compound	space group	theory	result
Ti2TaMnOs4	I4/mmm	r²SCAN	volume of the conventional unit cell (Z = 2) 235.8 Å³; volume per atom 14.74 Å³
BTaO4	I41/amd	r²SCAN	volume of the conventional unit cell (24 atoms) 212.3 Å³
Li$_2$RhCu	No. 47	r2SCAN+rVV10	volume of the conventional unit cell 49.68 Å³; number of atoms in the cell 4; volume per atom 12.42 Å³
ScMnSi	No. 62	r²SCAN	volume of the conventional unit cell (Z = 4) 198.4 Å³; volume per atom 16.53 Å³